First-principles data

PET-OMat-S (machine-learned potential) predicts that tetragonal In4GeS3 [I4/mmm] has a lowest Γ-point phonon frequency excluding acoustic modes (imaginary reported as negative) of 37.23 cm⁻¹.